Computed values

compound & symmetry & case & functional & remark & result \\
\hline
HfZnPN & R-3m & holes & r²SCAN+SOC & The undoped crystal's own electrons and holes change the coefficient by 10 μV/K or more up to 10¹⁹ per cm³ at 600 K and up to 10²⁰ at 900 K, and the second set's often at heavier doping and lower temperature too. Those values hang on the gap, and on giving electrons and holes the same relaxation time. r2SCAN usually makes a gap too narrow. HSE06 gives these bands a gap of 0.78 eV & Seebeck coefficient at 900 K (doping 1e+18 per cm³) 82 μV/K; Seebeck coefficient at 900 K (doping 1e+19 per cm³) 152 μV/K; Seebeck coefficient at 900 K (doping 1e+20 per cm³) 206 μV/K; Seebeck coefficient at 900 K (doping 1e+21 per cm³) 58 μV/K \\
YSe2 & P21/c & holes & HSE06+SOC & - & Seebeck coefficient at 900 K (doping 1e+18 per cm³) 289 μV/K; Seebeck coefficient at 900 K (doping 1e+19 per cm³) 409 μV/K; Seebeck coefficient at 900 K (doping 1e+20 per cm³) 243 μV/K; Seebeck coefficient at 900 K (doping 1e+21 per cm³) 60 μV/K \\
Mg$_{5}$ZnO$_{6}$ & C2/m, no. 12 & electrons as charge carriers & r²SCAN+SOC & - & Seebeck coefficient at 900 K (doping 1e+18 per cm³) -504 μV/K; Seebeck coefficient at 900 K (doping 1e+19 per cm³) -308 μV/K; Seebeck coefficient at 900 K (doping 1e+20 per cm³) -133 μV/K \\
YCuS$_{2}$ & Pnma, no. 62 & electrons as charge carriers & r²SCAN+SOC & - & Seebeck coefficient at 900 K (doping 1e+18 per cm³) -739 μV/K; Seebeck coefficient at 900 K (doping 1e+19 per cm³) -541 μV/K; Seebeck coefficient at 900 K (doping 1e+20 per cm³) -344 μV/K; Seebeck coefficient at 900 K (doping 1e+21 per cm³) -159 μV/K \\
cuprous oxide & P2$_{1}$/m, no. 11 & electrons as charge carriers & HSE06+SOC & - & Seebeck coefficient at 900 K (doping 1e+18 per cm³) -197 μV/K; Seebeck coefficient at 900 K (doping 1e+19 per cm³) -218 μV/K; Seebeck coefficient at 900 K (doping 1e+20 per cm³) -89 μV/K \\
AgP$_{3}$S$_{6}$ & P2/c, no. 13 & positive charge carriers (holes) & r²SCAN+SOC & - & Seebeck coefficient at 900 K (doping 1e+18 per cm³) 768 μV/K; Seebeck coefficient at 900 K (doping 1e+19 per cm³) 570 μV/K; Seebeck coefficient at 900 K (doping 1e+20 per cm³) 372 μV/K; Seebeck coefficient at 900 K (doping 1e+21 per cm³) 179 μV/K \\
KLaPdO$_{3}$ & C2/m, no. 12 & positive charge carriers (holes) & r²SCAN+SOC & The undoped crystal's own electrons and holes change the coefficient by 10 μV/K or more up to 10¹⁹ per cm³ at 600 K and up to 10²⁰ at 900 K, and the second set's often at heavier doping and lower temperature too. Those values, of which some even have their sign reversed, hang on the gap, and on giving electrons and holes the same relaxation time. r2SCAN usually makes a gap too narrow. HSE06 gives these bands a gap of 2.19 eV & Seebeck coefficient at 900 K (doping 1e+18 per cm³) -348 μV/K; Seebeck coefficient at 900 K (doping 1e+19 per cm³) -189 μV/K; Seebeck coefficient at 900 K (doping 1e+20 per cm³) 365 μV/K; Seebeck coefficient at 900 K (doping 1e+21 per cm³) 215 μV/K \\
AuGaSe$_{2}$ & P4$_{2}$/m, no. 84 & electrons as charge carriers & r²SCAN+SOC & - & Seebeck coefficient at 900 K (doping 1e+18 per cm³) -643 μV/K; Seebeck coefficient at 900 K (doping 1e+19 per cm³) -446 μV/K; Seebeck coefficient at 900 K (doping 1e+20 per cm³) -258 μV/K; Seebeck coefficient at 900 K (doping 1e+21 per cm³) -112 μV/K \\
LiBiO2 & Ibam & electrons & r²SCAN+SOC & - & Seebeck coefficient at 900 K (doping 1e+18 per cm³) -680 μV/K; Seebeck coefficient at 900 K (doping 1e+19 per cm³) -481 μV/K; Seebeck coefficient at 900 K (doping 1e+20 per cm³) -284 μV/K; Seebeck coefficient at 900 K (doping 1e+21 per cm³) -97 μV/K \\
YMgIn & P-62m & holes & r²SCAN+SOC & The undoped crystal's own electrons and holes change the coefficient by 10 μV/K or more up to 10²⁰ per cm³ at 300 K, up to 10²¹ at 600 K and up to 10²¹ at 900 K, and the second set's often at heavier doping and lower temperature too. Those values, of which some even have their sign reversed, hang on the overlap, and on giving electrons and holes the same relaxation time. r2SCAN can close a real gap. HSE06 gives these bands no gap & Seebeck coefficient at 900 K (doping 1e+18 per cm³) -24 μV/K; Seebeck coefficient at 900 K (doping 1e+19 per cm³) -23 μV/K; Seebeck coefficient at 900 K (doping 1e+20 per cm³) -19 μV/K; Seebeck coefficient at 900 K (doping 1e+21 per cm³) 43 μV/K \\
strontium fluoroberyllate & P2$_{1}$/c, no. 14 & electrons as charge carriers & r²SCAN+SOC & - & Seebeck coefficient at 900 K (doping 1e+18 per cm³) -559 μV/K; Seebeck coefficient at 900 K (doping 1e+19 per cm³) -362 μV/K; Seebeck coefficient at 900 K (doping 1e+20 per cm³) -176 μV/K \\
rubidium hexafluorosilicate & Fm$\bar{3}$m, no. 225 & positive charge carriers (holes) & HSE06+SOC & The holes are so heavy that they may hop rather than move in bands, which the calculation assumes & Seebeck coefficient at 900 K (doping 1e+18 per cm³) 907 μV/K; Seebeck coefficient at 900 K (doping 1e+19 per cm³) 709 μV/K; Seebeck coefficient at 900 K (doping 1e+20 per cm³) 510 μV/K; Seebeck coefficient at 900 K (doping 1e+21 per cm³) 310 μV/K \\
wurtzstannite copper cadmium germanium sulfide & - & positive charge carriers (holes) & HSE06+SOC & - & Seebeck coefficient at 900 K (doping 1e+18 per cm³) 721 μV/K; Seebeck coefficient at 900 K (doping 1e+19 per cm³) 523 μV/K; Seebeck coefficient at 900 K (doping 1e+20 per cm³) 329 μV/K; Seebeck coefficient at 900 K (doping 1e+21 per cm³) 156 μV/K \\
ordered ZrSe$_{0.5}$S$_{1.5}$ & Pmn2$_{1}$, no. 31 & positive charge carriers (holes) & r²SCAN+SOC & The undoped crystal's own electrons and holes change the coefficient by 10 μV/K or more up to 10¹⁸ per cm³ at 900 K, and the second set's often at heavier doping and lower temperature too. Those values hang on the gap, and on giving electrons and holes the same relaxation time. r2SCAN usually makes a gap too narrow. HSE06 gives these bands a gap of 1.45 eV & Seebeck coefficient at 900 K (doping 1e+18 per cm³) 484 μV/K; Seebeck coefficient at 900 K (doping 1e+19 per cm³) 497 μV/K; Seebeck coefficient at 900 K (doping 1e+20 per cm³) 305 μV/K; Seebeck coefficient at 900 K (doping 1e+21 per cm³) 126 μV/K \\
Ca$_{3}$Te$_{2}$S & P$\bar{3}$m1, no. 164 & electrons as charge carriers & r²SCAN+SOC & - & Seebeck coefficient at 900 K (doping 1e+18 per cm³) -638 μV/K; Seebeck coefficient at 900 K (doping 1e+19 per cm³) -440 μV/K; Seebeck coefficient at 900 K (doping 1e+20 per cm³) -247 μV/K; Seebeck coefficient at 900 K (doping 1e+21 per cm³) -86 μV/K \\
CaZn3(CO3)4 & R32 & holes & r²SCAN+SOC & - & Seebeck coefficient at 900 K (doping 1e+18 per cm³) 805 μV/K; Seebeck coefficient at 900 K (doping 1e+19 per cm³) 607 μV/K; Seebeck coefficient at 900 K (doping 1e+20 per cm³) 409 μV/K; Seebeck coefficient at 900 K (doping 1e+21 per cm³) 214 μV/K \\
Bi3O4F & R-3m & electrons & r²SCAN+SOC & - & Seebeck coefficient at 900 K (doping 1e+18 per cm³) -773 μV/K; Seebeck coefficient at 900 K (doping 1e+19 per cm³) -574 μV/K; Seebeck coefficient at 900 K (doping 1e+20 per cm³) -376 μV/K; Seebeck coefficient at 900 K (doping 1e+21 per cm³) -180 μV/K \\
beta-gallium(II) sulfide & P6$_{3}$/mmc, no. 194 & positive charge carriers (holes) & HSE06+SOC & - & Seebeck coefficient at 900 K (doping 1e+18 per cm³) 618 μV/K; Seebeck coefficient at 900 K (doping 1e+19 per cm³) 420 μV/K; Seebeck coefficient at 900 K (doping 1e+20 per cm³) 224 μV/K \\
NaSb & P2$_{1}$/c, no. 14 & electrons as charge carriers & HSE06+SOC & - & Seebeck coefficient at 900 K (doping 1e+18 per cm³) -456 μV/K; Seebeck coefficient at 900 K (doping 1e+19 per cm³) -414 μV/K; Seebeck coefficient at 900 K (doping 1e+20 per cm³) -235 μV/K; Seebeck coefficient at 900 K (doping 1e+21 per cm³) -104 μV/K \\
CaZnSn & P6$_{3}$mc, no. 186 & electrons as charge carriers & r²SCAN+SOC & The undoped crystal's own electrons and holes change the coefficient by 10 μV/K or more up to 10²⁰ per cm³ at 300 K, up to 10²¹ at 600 K and up to 10²¹ at 900 K, and the second set's often at heavier doping and lower temperature too. Those values hang on the overlap, and on giving electrons and holes the same relaxation time. r2SCAN can close a real gap & Seebeck coefficient at 900 K (doping 1e+18 per cm³) -37 μV/K; Seebeck coefficient at 900 K (doping 1e+19 per cm³) -38 μV/K; Seebeck coefficient at 900 K (doping 1e+20 per cm³) -44 μV/K; Seebeck coefficient at 900 K (doping 1e+21 per cm³) -61 μV/K \\
PbBi$_{4}$Te$_{7}$ & P$\bar{3}$m1, no. 164 & positive charge carriers (holes) & HSE06+SOC & - & Seebeck coefficient at 900 K (doping 1e+20 per cm³) 152 μV/K \\
wurtzite indium antimonide & - & positive charge carriers (holes) & HSE06+SOC & - & Seebeck coefficient at 900 K (doping 1e+18 per cm³) -89 μV/K; Seebeck coefficient at 900 K (doping 1e+19 per cm³) 184 μV/K; Seebeck coefficient at 900 K (doping 1e+20 per cm³) 171 μV/K \\
Rb$_{2}$Hg$_{2}$PdBr$_{8}$ & C2/m, no. 12 & positive charge carriers (holes) & r²SCAN+SOC & The undoped crystal's own electrons and holes change the coefficient by 10 μV/K or more up to 10¹⁸ per cm³ at 900 K, and the second set's often at heavier doping and lower temperature too. Those values hang on the gap, and on giving electrons and holes the same relaxation time. r2SCAN usually makes a gap too narrow; The holes are so heavy that they may hop rather than move in bands, which the calculation assumes & Seebeck coefficient at 900 K (doping 1e+18 per cm³) 638 μV/K; Seebeck coefficient at 900 K (doping 1e+19 per cm³) 556 μV/K; Seebeck coefficient at 900 K (doping 1e+20 per cm³) 358 μV/K; Seebeck coefficient at 900 K (doping 1e+21 per cm³) 153 μV/K \\